yttrium oxyselenide (P-3m1) by PBEsol -> lowest optical phonon at the zone centre (negative if imaginary) 138.9 cm⁻¹, mean lattice thermal conductivity at 300 K 14.88 W/(m K), lattice thermal conductivity across the c axis at 300 K 15.33 W/(m K), lattice thermal conductivity along the c axis at 300 K 13.99 W/(m K), mean lattice thermal conductivity at 300 K with a single isotope of each element 15.50 W/(m K)
ScRhSb (101) surface (Pnma), slab: large by BEEF-vdW, on RPBE's structures -> adsorption energy of O by BEEF-vdW -1.50 eV